Computed values

crystal; symmetry; functional; remark; result
rock-salt YSb; Fm-3m; r2SCAN+SOC; The undoped crystal's own electrons and holes change the coefficient by 10 μV/K or more up to 10²¹ per cm³ at 300 K, up to 10²¹ at 600 K and up to 10²¹ at 900 K, and the second set's often at heavier doping and lower temperature too. Those values, of which some even have their sign reversed, hang on the overlap, and on giving electrons and holes the same relaxation time. r2SCAN can close a real gap. HSE06 gives these bands no gap; "intrinsic electron or hole concentration at 300 K 4.3e+20 cm^-3; intrinsic electron or hole concentration at 600 K 4.4e+20 cm^-3; intrinsic electron or hole concentration at 900 K 4.7e+20 cm^-3"
LiSrN; P42/mmc; HSE06+SOC; -; "intrinsic electron or hole concentration at 600 K 7.1e+14 cm^-3; intrinsic electron or hole concentration at 900 K 5.7e+16 cm^-3"
Ga2AlAsTe3; Cm; r2SCAN+SOC; The undoped crystal's own electrons and holes change the coefficient by 10 μV/K or more up to 10¹⁹ per cm³ at 600 K and up to 10¹⁹ at 900 K, and the second set's often at heavier doping and lower temperature too. Those values, of which some even have their sign reversed, hang on the gap, and on giving electrons and holes the same relaxation time. r2SCAN usually makes a gap too narrow. HSE06 gives these bands a gap of 0.75 eV; "intrinsic electron or hole concentration at 300 K 3.5e+15 cm^-3; intrinsic electron or hole concentration at 600 K 8.5e+17 cm^-3; intrinsic electron or hole concentration at 900 K 7.4e+18 cm^-3"
cubic antiperovskite Ca3GeO; -; r2SCAN+SOC; The undoped crystal's own electrons and holes change the coefficient by 10 μV/K or more up to 10¹⁹ per cm³ at 600 K and up to 10¹⁹ at 900 K, and the second set's often at heavier doping and lower temperature too. Those values hang on the gap, and on giving electrons and holes the same relaxation time. r2SCAN usually makes a gap too narrow. HSE06 gives these bands a gap of 0.44 eV; "intrinsic electron or hole concentration at 300 K 7.3e+16 cm^-3; intrinsic electron or hole concentration at 600 K 1.7e+18 cm^-3; intrinsic electron or hole concentration at 900 K 7.5e+18 cm^-3"
Sc2GeTe4; C2/m; HSE06+SOC; -; "intrinsic electron or hole concentration at 300 K 4e+13 cm^-3; intrinsic electron or hole concentration at 600 K 9.3e+16 cm^-3; intrinsic electron or hole concentration at 900 K 1.7e+18 cm^-3"
CsMo3S3; P63/m; HSE06+SOC; -; "intrinsic electron or hole concentration at 300 K 3.5e+19 cm^-3; intrinsic electron or hole concentration at 600 K 5.3e+19 cm^-3; intrinsic electron or hole concentration at 900 K 7.2e+19 cm^-3"
CuInZrSeS2; Cmcm; r2SCAN+SOC; The undoped crystal's own electrons and holes change the coefficient by 10 μV/K or more up to 10¹⁸ per cm³ at 600 K and up to 10¹⁹ at 900 K, and the second set's often at heavier doping and lower temperature too. Those values hang on the gap, and on giving electrons and holes the same relaxation time. r2SCAN usually makes a gap too narrow; "intrinsic electron or hole concentration at 300 K 2e+14 cm^-3; intrinsic electron or hole concentration at 600 K 3.5e+17 cm^-3; intrinsic electron or hole concentration at 900 K 5.5e+18 cm^-3"
AgIn3P2Te2; P-4m2; r2SCAN+SOC; The undoped crystal's own electrons and holes change the coefficient by 10 μV/K or more up to 10¹⁹ per cm³ at 600 K and up to 10²⁰ at 900 K, and the second set's often at heavier doping and lower temperature too. Those values, of which some even have their sign reversed, hang on the gap, and on giving electrons and holes the same relaxation time. r2SCAN usually makes a gap too narrow. HSE06 gives these bands a gap of 0.60 eV; "intrinsic electron or hole concentration at 300 K 1.4e+16 cm^-3; intrinsic electron or hole concentration at 600 K 7.1e+17 cm^-3; intrinsic electron or hole concentration at 900 K 3.8e+18 cm^-3"
Zn5TeSe4; I-4m2; r2SCAN+SOC; -; intrinsic electron or hole concentration at 900 K 3.9e+15 cm^-3
BaMg2Bi2; P-3m1; HSE06+SOC; -; "intrinsic electron or hole concentration at 300 K 1.8e+14 cm^-3; intrinsic electron or hole concentration at 600 K 1.5e+17 cm^-3; intrinsic electron or hole concentration at 900 K 1.9e+18 cm^-3"
cubic perovskite RbPbCl3; Pm-3m; r2SCAN+SOC; -; "intrinsic electron or hole concentration at 600 K 2.3e+14 cm^-3; intrinsic electron or hole concentration at 900 K 1.4e+16 cm^-3"
BaCaZnP2; Cmc21; r2SCAN+SOC; The undoped crystal's own electrons and holes change the coefficient by 10 μV/K or more up to 10¹⁸ per cm³ at 900 K, and the second set's often at heavier doping and lower temperature too. Those values hang on the gap, and on giving electrons and holes the same relaxation time. r2SCAN usually makes a gap too narrow. HSE06 gives these bands a gap of 1.18 eV; "intrinsic electron or hole concentration at 600 K 1.1e+16 cm^-3; intrinsic electron or hole concentration at 900 K 3.6e+17 cm^-3"
ordered Sc2Te2.5S0.5; C2/m; r2SCAN+SOC; The undoped crystal's own electrons and holes change the coefficient by 10 μV/K or more up to 10²¹ per cm³ at 300 K, up to 10²¹ at 600 K and up to 10²¹ at 900 K, and the second set's often at heavier doping and lower temperature too. Those values, of which some even have their sign reversed, hang on the overlap, and on giving electrons and holes the same relaxation time. r2SCAN can close a real gap; "intrinsic electron or hole concentration at 300 K 3.2e+20 cm^-3; intrinsic electron or hole concentration at 600 K 3.8e+20 cm^-3; intrinsic electron or hole concentration at 900 K 4.7e+20 cm^-3"
Cu2HgSnTe2S2; C2; HSE06+SOC; -; "intrinsic electron or hole concentration at 300 K 1.6e+14 cm^-3; intrinsic electron or hole concentration at 600 K 7.9e+16 cm^-3; intrinsic electron or hole concentration at 900 K 9.8e+17 cm^-3"
SrSb2; P21/m; HSE06+SOC; -; "intrinsic electron or hole concentration at 300 K 1.2e+18 cm^-3; intrinsic electron or hole concentration at 600 K 1.3e+19 cm^-3; intrinsic electron or hole concentration at 900 K 4.4e+19 cm^-3"
ordered In0.125Ga0.875Sb; F-43m; r2SCAN+SOC; The undoped crystal's own electrons and holes change the coefficient by 10 μV/K or more up to 10¹⁸ per cm³ at 300 K, up to 10¹⁹ at 600 K and up to 10¹⁹ at 900 K, and the second set's often at heavier doping and lower temperature too. Those values, of which some even have their sign reversed, hang on the gap, and on giving electrons and holes the same relaxation time. r2SCAN usually makes a gap too narrow. HSE06 gives these bands a gap of 0.42 eV; "intrinsic electron or hole concentration at 300 K 1.4e+17 cm^-3; intrinsic electron or hole concentration at 600 K 1.1e+18 cm^-3; intrinsic electron or hole concentration at 900 K 4.8e+18 cm^-3"
Ca3Pb; Pm-3m; r2SCAN+SOC; The undoped crystal's own electrons and holes change the coefficient by 10 μV/K or more up to 10²⁰ per cm³ at 300 K, up to 10²¹ at 600 K and up to 10²¹ at 900 K, and the second set's often at heavier doping and lower temperature too. Those values, of which some even have their sign reversed, hang on the overlap, and on giving electrons and holes the same relaxation time. r2SCAN can close a real gap. HSE06 gives these bands no gap; "intrinsic electron or hole concentration at 300 K 1.4e+20 cm^-3; intrinsic electron or hole concentration at 600 K 1.9e+20 cm^-3; intrinsic electron or hole concentration at 900 K 2.9e+20 cm^-3"
Zn4In2O7; P63/mmc; r2SCAN+SOC; The undoped crystal's own electrons and holes change the coefficient by 10 μV/K or more up to 10¹⁸ per cm³ at 900 K, and the second set's often at heavier doping and lower temperature too. Those values hang on the gap, and on giving electrons and holes the same relaxation time. r2SCAN usually makes a gap too narrow; intrinsic electron or hole concentration at 900 K 1.2e+17 cm^-3
BaCaSi; P4/nmm; HSE06+SOC; -; "intrinsic electron or hole concentration at 300 K 2.4e+15 cm^-3; intrinsic electron or hole concentration at 600 K 6.3e+17 cm^-3; intrinsic electron or hole concentration at 900 K 5.8e+18 cm^-3"
open-framework silicon (Si24); Cmcm; HSE06+SOC; -; "intrinsic electron or hole concentration at 600 K 2.2e+15 cm^-3; intrinsic electron or hole concentration at 900 K 1.1e+17 cm^-3"
Ta4Co5As5; I-4; HSE06+SOC; -; intrinsic electron or hole concentration at 900 K 1.7e+16 cm^-3
Sr5Sn2P6; Pbam; r2SCAN+SOC; The undoped crystal's own electrons and holes change the coefficient by 10 μV/K or more up to 10¹⁸ per cm³ at 600 K and up to 10¹⁹ at 900 K, and the second set's often at heavier doping and lower temperature too. Those values hang on the gap, and on giving electrons and holes the same relaxation time. r2SCAN usually makes a gap too narrow. HSE06 gives these bands a gap of 1.02 eV; "intrinsic electron or hole concentration at 600 K 7.3e+16 cm^-3; intrinsic electron or hole concentration at 900 K 1.3e+18 cm^-3"
K2SiAs2; Ibam; HSE06+SOC; -; intrinsic electron or hole concentration at 900 K 4.7e+15 cm^-3
beta-K2Te2; P63/mmc; r2SCAN+SOC; The undoped crystal's own electrons and holes change the coefficient by 10 μV/K or more up to 10¹⁹ per cm³ at 900 K, and the second set's often at heavier doping and lower temperature too. Those values hang on the gap, and on giving electrons and holes the same relaxation time. r2SCAN usually makes a gap too narrow. HSE06 gives these bands a gap of 1.19 eV; "intrinsic electron or hole concentration at 600 K 3.1e+16 cm^-3; intrinsic electron or hole concentration at 900 K 7.4e+17 cm^-3"